Simulation summary

| Compound | Symmetry | Functional | Result |
|---|---|---|---|
| Bi₉Lu₆PbTe₂₄ | Cm | r²SCAN+rVV10 | conventional cell volume (80 atoms) 2722 Å³ |
| AlGa3P4 | P-43m | PBEsol | conventional cell volume (8 atoms) 161.5 Å³ |